r²SCAN predicts that the CaSi2–4H-SiC(000-1) interface has an interface energy of 1.40 J m⁻².
r²SCAN gives Rh on Ge(111) an interface energy of -1.71 J m⁻².
r²SCAN predicts that the PtBi2–Si(111) interface has an interface energy of 0.42 J m⁻².
r²SCAN predicts that the PdBi2–Si(001) interface has an interface energy of 0.52 J m⁻².
r²SCAN gives the SrVO3–AlP(110) interface an interface energy of -1.80 J m⁻².
r²SCAN predicts that Pd5In3 on β-Ga2O3(100) has an interface energy of 1.54 J m⁻².
r²SCAN predicts that the ZrIr2–AlGaN2(0001) interface has an interface energy of 1.34 J m⁻².
r²SCAN gives RuO2 on ZnO(000-1) an interface energy of 1.68 J m⁻².